Calculations on CaHg₃F₈ [Pm3̄m] with r²SCAN yield a mean coefficient of linear thermal expansion at T = 300 K of 18.02 ppm/K, an isobaric heat capacity at 300 K of 281.2 J/(mol K) and a third-law entropy at 298.15 K of 359.2 J/(mol K).
With r2SCAN+rVV10, we obtain for Ba₃Te [R3̄m] a hull distance of 85 meV atom⁻¹, a cohesive energy per atom of 3.27 eV per atom, a N(E_F) of 0.89 per eV per atom, an unrenormalized Sommerfeld coefficient γ_0 of 8.36 mJ/(mol K²), a density ρ of 3.84 g cm⁻³ and a formation enthalpy with spin-orbit coupling of -0.969 eV per atom.
With r²SCAN, we obtain for BaSr2Pt2 [P4/mbm] a hull distance of 70 meV atom⁻¹, a cohesive energy per atom of 4.13 eV per atom, a N(E_F) of 0.19 per eV per atom, an unrenormalized Sommerfeld coefficient γ_0 of 2.25 mJ/(mol K²), a density ρ of 7.77 g cm⁻³ and a formation enthalpy with spin-orbit coupling of -0.681 eV per atom.
Calculations on Ca₂Pd₅Al₂Sn [P4/mbm] with r²SCAN yield a hull distance of 103 meV atom⁻¹, a cohesive energy per atom of 4.26 eV per atom, a N(E_F) of 0.43 per eV per atom, an unrenormalized Sommerfeld coefficient γ_0 of 10.0 mJ/(mol K²), a density ρ of 7.13 g cm⁻³ and a formation enthalpy with spin-orbit coupling of -0.747 eV per atom.
With r²SCAN, we obtain for Ba₃RuO₆ [C2/m] a hull distance of 59 meV atom⁻¹, a cohesive energy per atom of 5.21 eV per atom, a N(E_F) of 0.48 per eV per atom, an unrenormalized Sommerfeld coefficient γ_0 of 11.3 mJ/(mol K²) and a density ρ of 6.06 g cm⁻³.
Calculations on a (010) slab of MgPtPd₄ [Cmmm] (11.6-Å-thick slab) with PBEsol+DMFT yield an electronic specific heat coefficient of 14.748 mJ/(mol K²).
With r²SCAN, we obtain for Ti₂NiPd [Pm] a hull distance of 62 meV atom⁻¹, a cohesive energy per atom of 4.95 eV per atom, a N(E_F) of 0.86 per eV per atom, an unrenormalized Sommerfeld coefficient γ_0 of 8.08 mJ/(mol K²) and a density ρ of 7.48 g cm⁻³.
With PBEsol+DMFT, we obtain for Fe2CrCSn [P4/mmm] (+3% uniaxial strain along [001], other dimensions held) an electronic specific heat coefficient of 109.20 mJ/(mol K²).
Calculations on Y5SiSe5 [C2/m] with r2SCAN+rVV10 yield a hull distance of 0.0 meV atom⁻¹, a cohesive energy per atom of 5.62 eV per atom, a N(E_F) of 0.20 per eV per atom, an unrenormalized Sommerfeld coefficient γ_0 of 5.1 mJ/(mol K²) and a density ρ of 5.04 g cm⁻³.
With r²SCAN, we obtain for Ti₃Ni₂Ga₄ [C2/m] a hull distance of 18 meV atom⁻¹, a cohesive energy per atom of 4.39 eV per atom, a N(E_F) of 0.49 per eV per atom, an unrenormalized Sommerfeld coefficient γ_0 of 10.35 mJ/(mol K²) and a density ρ of 6.96 g cm⁻³.
With r²SCAN, we obtain for BaRu2O6 [P-31m] a lattice vibrational entropy at 50 K of 19.8 J/(mol K), a lattice vibrational entropy at 100 K of 55.8 J/(mol K), a lattice vibrational entropy at 200 K of 126.9 J/(mol K), a lattice vibrational entropy at 298 K of 188.1 J/(mol K), a lattice vibrational entropy at 600 K of 323.1 J/(mol K) and a lattice vibrational entropy at 1000 K of 432.9 J/(mol K).
With r2SCAN+rVV10, we obtain for Cs₃LiU₂S₆ [C2/m] a hull distance of 13 meV atom⁻¹, a cohesive energy per atom of 4.57 eV per atom, a N(E_F) of 0.17 per eV per atom, an unrenormalized Sommerfeld coefficient γ_0 of 4.9 mJ/(mol K²), a density ρ of 5.17 g cm⁻³ and a formation enthalpy with spin-orbit coupling of -1.713 eV per atom.